Computed values

Formula & Symmetry & System & Theory & Remark & Result \\
\hline
O$_2$PbZr$_2$ & I4/mmm, #139 & - & r2SCAN with the coupling to phonons & - & Sommerfeld coefficient γ in r2SCAN 9.72 mJ/(mol K²) \\
Ru$_2$Si (001) deposited on cubic PbTiO$_3$ (100) & - & - & r2SCAN+rVV10 with HSE06 band edges & this method failed a lab check: a barrier's change between two metals on one substrate & electron barrier 0.37 eV; hole barrier 2.33 eV \\
MoO$_6$SrV & P1, #1 & 300 K & r2SCAN+U & - & median free path (heat carriers) 19 nm; median speed (heat carriers) 3.1 km/s; median lifetime (heat carriers) 5.6 ps \\
GaB2NAs2 & P3m1 & - & DFT (r2SCAN) & - & formation energy -0.26 eV/atom \\
V4Mn3Fe & Pmmm & - & DFT (r2SCAN) & - & nearest neighbours (V–Fe) 2.56 Å; nearest neighbours (V–Mn) 2.58 Å \\
BaP$_{15}$ & P$\bar{1}$, #2 & - & r2SCAN+rVV10 & - & plasma frequency 1.19 eV; rms Fermi velocity 1.97 ×10⁵ m/s; resistivity times mean free path 76.7 ×10⁻¹⁶ Ω m²; lowest plasma frequency 0.94 eV; highest plasma frequency 1.43 eV; resistivity times mean free path along best axis 55.5 ×10⁻¹⁶ Ω m² \\
La$_4$RuSi & C2/c, #15 & - & DFT (r2SCAN) & - & mean Bader charge (La) 0.88 e; mean Bader charge (Ru) -1.61 e; mean Bader charge (Si) -1.92 e \\
Co$_2$Fe & Cmmm, #65 & - & DFT (r2SCAN) & - & interband ε2 (0.5 eV) 43; interband ε2 (0.75 eV) 23; interband ε2 (1 eV) 16; interband ε2 (1.25 eV) 9.9; interband ε2 (1.5 eV) 10; interband ε2 (2 eV) 17 \\
Bi$_3$S$_6$Sc & P2$_1$/m, #11 & - & r2SCAN with spin–orbit coupling & The undoped crystal's own electrons and holes change the coefficient by 10 μV/K or more up to 10¹⁹ per cm³ at 900 K, and the second set's often at heavier doping and lower temperature too. Those values hang on the gap, and on giving electrons and holes the same relaxation time. r2SCAN usually makes a gap too narrow. HSE06 gives these bands a gap of 1.07 eV & undoped Seebeck coefficient (best conducting, 600 K) -449 μV/K; undoped Seebeck coefficient (best conducting, 900 K) -337 μV/K; undoped Seebeck coefficient (second, 600 K) 75 μV/K; undoped Seebeck coefficient (second, 900 K) 75 μV/K; undoped Seebeck coefficient (third, 600 K) 115 μV/K; undoped Seebeck coefficient (third, 900 K) 92 μV/K \\
MnZr15O32 & P1 & (012) surface & DFT (r2SCAN) & - & surface energy 1.21 J/m2 \\
Ag$_2$BiCl$_6$K & R$\bar{3}$, #148 & - & DFT (PBEsol) & - & static dielectric constant 10.1 \\
CoO$_4$SnZn & Imma, #74 & - & r2SCAN+U & - & shear modulus 66.2 GPa; Young's modulus 175 GPa; Poisson ratio 0.32; density 6.29 g/cm³; hydrostatic bulk modulus 162 GPa; universal anisotropy index 0.47 \\
Au$_2$Pd$_8$Te & Immm, #71 & - & DFT (r2SCAN) & - & colour CIELAB (L*) 80; colour CIELAB (a*) 2; colour CIELAB (b*) 3; colour CIELAB (C*) 4 \\
Al$_2$SnTe & I$\bar{4}$2d, #122 & - & MACE-MPA-0 (machine-learned potential) & - & elastic constant C44 21.44 GPa; highest zone-centre vibration of the computed cell 290.1 cm⁻¹; Poisson's ratio (Hill average) 0.334; longitudinal speed of sound in a polycrystal 4.102 km/s; transverse speed of sound in a polycrystal 2.050 km/s; elastic Debye temperature 218.5 K \\
Sb$_2$O$_3$ (antimony(III) oxide) & Pccn, #56 & Sn-on-Sb substitution (SnSb) & hybrid DFT (HSE06) & further charges may be stable & transition level above valence band (+1/-1) 0.81 eV; transition level below conduction band (+1/-1) 2.39 eV \\
BaTeO$_3$ (barium tellurite) & Pnma, #62 & - & DFT (r2SCAN) & - & energy above hull 49 meV/atom; cohesive energy 4.61 eV/atom; density 5.22 g/cm³; formation energy with spin-orbit coupling -2.038 eV/atom \\
NiIn2GeO6 & C2221 & - & r2SCAN+U & - & largest atomic moment 1.70 μB; magnetisation 0.00 T; lead of parallel spins over the best other order -2 meV per magnetic atom \\
CdHgS$_2$ & C2, #5 & under biaxial strain of +1.2% in the (010) plane & DFT (r2SCAN) & - & lowest optical phonon at the zone centre (negative if imaginary) 30.36 cm⁻¹ \\
Ba$_2$Ga$_3$SnZn$_4$ & P$\bar{4}$m2, #115 & - & DFT (r2SCAN) & - & interband ε2 (0.5 eV) 47; interband ε2 (0.75 eV) 29; interband ε2 (1 eV) 20; interband ε2 (1.25 eV) 16; interband ε2 (1.5 eV) 18; interband ε2 (2 eV) 18 \\
CuFSSr & P4/nmm, #129 & (100) facet, 5.8-Å-thick slab & HSE06+BSE & - & binding energy of the lowest direct exciton 1.182 eV; energy of the lowest bright exciton 1.465 eV \\
Ca$_3$Ge$_3$Ir & Cmcm, #63 & - & DFT (r2SCAN) & - & resistivity times mean free path along worst axis 85.0 ×10⁻¹⁶ Ω m² \\
Nb2V4Co3N3 & C2/c & - & DFT (r2SCAN) & - & states at the Fermi level per eV per atom of its element (Nb 4d) 0.75; states at the Fermi level per eV per atom of its element (V 3d) 0.91; states at the Fermi level per eV per atom of its element (Co 3d) 0.71; states at the Fermi level per eV per atom of its element (N 2p) 0.094 \\
Ba$_2$S$_7$Si$_2$Zn & C2/c, #15 & 300 K & r2SCAN+rVV10 & - & frequency below which heat is carried (50%) 33 cm-1; frequency below which heat is carried (90%) 81 cm-1 \\
PdPt12In3 & P4/mmm & - & DFT (r2SCAN) & - & shear modulus 61.1 GPa; Young's modulus 168 GPa; Poisson ratio 0.38; density 18.2 g/cm³; hydrostatic bulk modulus 226 GPa; universal anisotropy index 0.32 \\